Task: estimate the vdW-DF3-opt1 result for tetragonal AgCuCdSiSe4 (I-4).
Answer: unit cell volume (16 atoms) 378.2 Å³

Q: What does HSE give for rhombohedral Ti4Ru (R-3m)?
A: The unit-cell volume (hexagonal axes, 15 atoms) is 238.1 Å³.

Q: What does r2SCAN+D3(BJ) give for MgAgLa4HgSn (Pmmm)?
A: The unit cell volume (8 atoms) is 234.5 Å³.

Task: estimate the r²SCAN result for hexagonal gallium arsenide (P6_3/mmc).
Answer: volume of the unit cell 76.45 Å³, number of atoms in the cell 4 and volume per atom 19.11 Å³

Q: What does HISS+SOC give for hexagonal LuCuSn (P6_3mc)?
A: The volume of the conventional unit cell (Z = 2) is 123.6 Å³ and the volume per atom is 20.60 Å³.

Q: What does rVV10 give for H2NiO2 (C2/m)?
A: The conventional cell volume is 79.13 Å³ and the number of formula units Z is 2.

Q: What does r²SCAN give for cubic NbIrCuGa (F-43m)?
A: The conventional cell volume (Z = 4) is 233.9 Å³ and the volume per atom is 14.62 Å³.

Q: What does r²SCAN give for tetragonal SrZr4C4O (P4/nmm)?
A: The unit cell volume is 276.6 Å³ and the number of formula units Z is 2.